DFT results

Formula & Symmetry & System & Method & Remark & Result & measured \\
\hline
Fm-3m MgO(100) on P212121 KAs(001) & - & - & r2SCAN+rVV10 with HSE06 band edges & - & valence band offset ΔE$_v$ (positive if lower in the substrate) -3.25 eV; conduction band offset ΔE$_c$ (positive if lower in the substrate) 2.10 eV & - \\
Im-3m W(111) on I4/mmm WSi2(110) & - & - & r2SCAN+rVV10 & - & interface separation energy 4.69 J m⁻²; minimum interfacial distance 2.37 angstrom; Φ(film) − Φ(substrate) -0.0939 eV & - \\
Ta$_3$Mn & P4/mmm & - & r²SCAN & - & elastic constant C$_{11}$ 346 GPa; elastic constant C$_{12}$ 179 GPa; elastic constant C$_{13}$ 165 GPa; elastic constant C$_{33}$ 290 GPa; elastic constant C$_{44}$ 96.0 GPa; elastic constant C$_{66}$ 73.9 GPa & - \\
YScAu$_2$Ga$_2$ & - & slab model of the (11-20) surface, around 9 angstroms thick, outermost gold swapped out for copper & GGA-PBEsol & - & average distance from each atom to its closest neighbor 2.613 angstrom; thickness between the outermost atoms 6.810 angstrom; separation between a replacement atom and the closest atom in the rest of the thin film 2.425 angstrom & - \\
YbNi$_4$Cd & F-43m & (111) slab, Cd termination above Ni & r²SCAN & - & electron work function 4.44 eV & - \\
Hg$_2$Ge$_2$As$_3$P & C2 & - & r2SCAN with spin–orbit coupling & The undoped crystal's own electrons and holes change the coefficient by 10 μV/K or more up to 10¹⁹ per cm³ at 300 K, up to 10¹⁹ at 600 K and up to 10²⁰ at 900 K, and the second set's often at heavier doping and lower temperature too. Those values, of which some even have their sign reversed, hang on the gap, and on giving electrons and holes the same relaxation time. r2SCAN usually makes a gap too narrow. HSE06 gives these bands a gap of 0.04 eV & σ/τ (no doping, third principal direction, T = 300 K) 0.36 ×10¹⁸ per Ω m s; σ/τ (no doping, third principal direction, T = 600 K) 1.3 ×10¹⁸ per Ω m s; σ/τ (no doping, third principal direction, T = 900 K) 2.7 ×10¹⁸ per Ω m s & - \\
Li3TlTiS4 & P-43m & Ti on Li's site & HSE & - & charge-state transition level (3+/2+) referenced to the VBM 0.11 eV; charge-state transition level (3+/2+) under the CBM 3.49 eV; charge-state transition level (2+/+) referenced to the VBM 0.92 eV; charge-state transition level (2+/+) under the CBM 2.69 eV; charge-state transition level (+/0) referenced to the VBM 2.57 eV; charge-state transition level (+/0) under the CBM 1.03 eV & - \\
Ir2CrAl & I4/mmm & - & r2SCAN with spin–orbit coupling & - & magnetic anisotropy constant K 3.98 MJ/m³; MCA energy 1.4 meV per magnetic atom & - \\
Ra2NiPtO6 & P-3m1 & - & r2SCAN+U & - & enthalpy of formation -1.79 eV per atom & - \\
Cu3SbS4 & Pmn21 & - & HSE & - & computed minimum direct band gap 0.48 eV; computed band gap with SOC 0.48 eV & Cu3SbS4 (famatinite, I-42m): band gap 0.74 eV (298 K) \\
ScPtGa & Pnma & zirconium replacing scandium (ZrSc), 1/8 substitution & HSE & - & substitution energy 0.37 eV & - \\
Ag4SnIn & P4/mmm & - & r²SCAN & - & lowest ω$_{opt}$(Γ) (< 0 if imaginary) 50.21 1/cm & - \\
PbCaS2 & R-3m & - & r²SCAN & - & lowest ω$_{opt}$(Γ) (< 0 if imaginary) 67.47 1/cm; directionally averaged lattice thermal conductivity κ$_L$ at 300 K 2.416 W/mK; κ$_L$ (⊥ c, 300 K) 2.537 W/mK; κ$_L$ along the c axis at 300 K 2.174 W/mK; average lattice thermal conductivity of the isotopically pure crystal at 300 K 2.426 W/mK & - \\
AcPtBr & P-3m1 & - & HSE & - & computed electronic band gap 1.10 eV & - \\
Rb3AuO & P63/mmc & - & r²SCAN & - & net magnetization 0.00 μB per atom & - \\
KAuH$_3$ & I4/mmm & - & r²SCAN & - & m$_e$* in the ab plane 0.22 m0; effective electron mass in the c direction 38 m0 & - \\